DFT results

1. InAl3P4 in P-43m: r2SCANh unit cell volume 172.8 Å³, number of formula units Z 1
2. Sr3Ga2P4 in C2/c: DFT-r2SCAN unit cell volume 898.6 Å³, number of formula units Z 4
3. GeSi2O6 in C2/c: DFT-PBEsol unit cell volume 516.2 Å³, number of formula units Z 4, volume per atom 14.34 Å³
4. BaSrPt2Ge6 in Amm2: DFT-r2SCAN unit cell volume 423.1 Å³, number of atoms in the cell 20
5. Tl3VSeS3 in R3m: MACE-MPA-0 (machine-learned potential) unit cell volume (hexagonal axes, 24 atoms) 670.1 Å³
6. CdGa2HfO6 in P-3m1: SevenNet-0 (machine-learned potential) unit cell volume (Z = 1) 121.9 Å³
7. HfVZr3S10 in P3m1: r2SCAN+D3(BJ) unit cell volume 323.4 Å³, number of formula units Z 1
8. EuBe2As2 in P-3m1: DFT-r2SCAN unit cell volume (Z = 1) 91.95 Å³